Calculated properties

PBEsol+DMFT gives Co2Ni5Pd2 [C2/m] a largest persistent d-electron local moment in the paramagnet of 1.648 Bohr magnetons and a largest instantaneous d-shell magnetic moment of 1.890 Bohr magnetons. PBEsol+DMFT gives ordered W0.5Mo0.5 [Fd-3m] a largest persistent d-electron local moment in the paramagnet of 0.031 Bohr magnetons, a largest instantaneous d-shell magnetic moment of 1.729 Bohr magnetons and an effective mass enhancement of 1.047. PBEsol+DMFT predicts that AgAlCo [P3m1] has a largest persistent d-electron local moment in the paramagnet of 1.360 Bohr magnetons, a largest instantaneous d-shell magnetic moment of 1.792 Bohr magnetons and an effective mass enhancement of 3.201. PBEsol+DMFT predicts that MoTa [C2/m] has a largest persistent d-electron local moment in the paramagnet of 0.053 Bohr magnetons, a largest instantaneous d-shell magnetic moment of 1.733 Bohr magnetons and an effective mass enhancement of 1.041. PBEsol+DMFT gives BaHfO6Ti2 [P4/mmm] a largest persistent d-electron local moment in the paramagnet of 0.206 Bohr magnetons, a largest instantaneous d-shell magnetic moment of 1.264 Bohr magnetons and an effective mass enhancement of 1.287. PBEsol+DMFT predicts that ScRu3Sn2 [P-3m1] has a largest persistent d-electron local moment in the paramagnet of 0.045 Bohr magnetons, a largest instantaneous d-shell magnetic moment of 1.431 Bohr magnetons and an effective mass enhancement of 1.136. PBEsol+DMFT predicts that KOS2V2 [P4/mmm] has a largest persistent d-electron local moment in the paramagnet of 2.109 Bohr magnetons and a largest instantaneous d-shell magnetic moment of 2.475 Bohr magnetons. PBEsol+DMFT predicts that Pt2Ni3 [I4/mmm] has a largest persistent d-electron local moment in the paramagnet of 0.338 Bohr magnetons, a largest instantaneous d-shell magnetic moment of 1.068 Bohr magnetons and an effective mass enhancement of 1.812. PBEsol+DMFT gives hexagonal NiSe [P63/mmc] a largest persistent d-electron local moment in the paramagnet of 0.175 Bohr magnetons, a largest instantaneous d-shell magnetic moment of 1.058 Bohr magnetons and an effective mass enhancement of 1.505. PBEsol+DMFT gives CoMn [Pm-3m] a largest persistent d-electron local moment in the paramagnet of 3.245 Bohr magnetons and a largest instantaneous d-shell magnetic moment of 3.474 Bohr magnetons. PBEsol+DMFT predicts that MnPd2Pt [P4/mmm] (constrained to the MnPtNi2 lattice) has a largest persistent d-electron local moment in the paramagnet of 3.541 Bohr magnetons and a largest instantaneous d-shell magnetic moment of 3.709 Bohr magnetons. PBEsol+DMFT gives Ge2LaPd [Cmcm] a largest persistent d-electron local moment in the paramagnet of 0.011 Bohr magnetons, a largest instantaneous d-shell magnetic moment of 0.782 Bohr magnetons and an effective mass enhancement of 1.008. PBEsol+DMFT gives Mo4NbW [Cmmm] a largest persistent d-electron local moment in the paramagnet of 0.062 Bohr magnetons, a largest instantaneous d-shell magnetic moment of 1.742 Bohr magnetons and an effective mass enhancement of 1.075. PBEsol+DMFT gives Au2NiZn [P4mm] a largest persistent d-electron local moment in the paramagnet of 0.102 Bohr magnetons, a largest instantaneous d-shell magnetic moment of 0.940 Bohr magnetons and an effective mass enhancement of 1.340. PBEsol+DMFT predicts that PS8V4 [F-43m] has a largest persistent d-electron local moment in the paramagnet of 0.566 Bohr magnetons and a largest instantaneous d-shell magnetic moment of 1.869 Bohr magnetons. PBEsol+DMFT gives CuFePb [P4/nmm] a largest persistent d-electron local moment in the paramagnet of 2.137 Bohr magnetons and a largest instantaneous d-shell magnetic moment of 2.499 Bohr magnetons. PBEsol+DMFT predicts that HIMnO [Pmc21] has a largest persistent d-electron local moment in the paramagnet of 4.884 Bohr magnetons and a largest instantaneous d-shell magnetic moment of 4.895 Bohr magnetons. PBEsol+DMFT predicts that the (10-10) surface of Bi2PTi6 [P-62m] (12.5 Å thick) has a largest persistent d-electron local moment in the paramagnet of 0.461 Bohr magnetons, a largest instantaneous d-shell magnetic moment of 1.726 Bohr magnetons and an effective mass enhancement of 1.334. PBEsol+DMFT gives nickel phosphorus triselenide [C2/m] (remark: not the ground state) a largest persistent d-electron local moment in the paramagnet of 1.776 Bohr magnetons and a largest instantaneous d-shell magnetic moment of 1.851 Bohr magnetons. PBEsol+DMFT predicts that Cu5Ni3 [Fmmm] has a largest persistent d-electron local moment in the paramagnet of 0.245 Bohr magnetons, a largest instantaneous d-shell magnetic moment of 0.984 Bohr magnetons and an effective mass enhancement of 1.753. PBEsol+DMFT gives ordered Fe3Ga0.5In0.5 [P4/mmm] (constrained to the Fe6GaAl lattice) a largest persistent d-electron local moment in the paramagnet of 1.734 Bohr magnetons and a largest instantaneous d-shell magnetic moment of 2.281 Bohr magnetons. PBEsol+DMFT predicts that O8TaTi3 [R-3] has a largest persistent d-electron local moment in the paramagnet of 0.266 Bohr magnetons, a largest instantaneous d-shell magnetic moment of 1.193 Bohr magnetons and an effective mass enhancement of 1.366. PBEsol+DMFT predicts that Ni4Ga3Ge [P4/mmm] has a largest persistent d-electron local moment in the paramagnet of 0.047 Bohr magnetons, a largest instantaneous d-shell magnetic moment of 0.963 Bohr magnetons and an effective mass enhancement of 1.179. PBEsol+DMFT predicts that Hf2NiP [P21/m] has a largest persistent d-electron local moment in the paramagnet of 0.052 Bohr magnetons, a largest instantaneous d-shell magnetic moment of 1.048 Bohr magnetons and an effective mass enhancement of 1.067.